Computed values

In2N4ScY [C2/m] | r²SCAN+D3(BJ)-ATM | unit cell volume (16 atoms): 203.5 Å³
Br2Cs2I4V [P-1] | r²SCAN+U+rVV10 | unit cell volume (9 atoms): 346.7 Å³
orthorhombic GeMgN2 [Pna21] | DFT (LDA) | cell volume (16 atoms): 184.0 Å³
Ru2Ti3Tl3 [P-62m] | optPBE-vdW | unit cell volume: 149.2 Å³ | number of atoms in the cell: 8
Cs3O18Sb5Zn4 [P-62c] | r²SCAN+rVV10 | volume of the conventional unit cell: 1040 Å³ | number of atoms in the cell: 60
BrCs2KO [P4/mmm] | DFT-r2SCAN | unit cell volume: 177.7 Å³ | number of atoms in the cell: 5
HgMg2S4Zn [P3m1] | DFT-PBEsol | conventional cell volume: 178.8 Å³ | number of formula units Z: 1
Cr2HfLi3S6 [C2/m] | DFT-r2SCAN | volume of the unit cell (24 atoms): 403.2 Å³
ErBiW2O9 [Pnma] | r²SCANh | cell volume V: 701.0 Å³ | number of formula units Z: 4 | volume per atom: 13.48 Å³
HgMgSeTe [R3m] | DFT (LDA) | volume of the conventional unit cell (hexagonal axes): 356.6 Å³ | number of formula units Z: 3
Co2VZn [P4/mmm] | DFT-r2SCAN | volume of the conventional unit cell: 45.86 Å³ | number of formula units Z: 1
Ni4PdAl3 [P4/mmm] | PET-OMat-S (machine-learned potential) | cell volume V: 98.01 Å³ | number of atoms in the cell: 8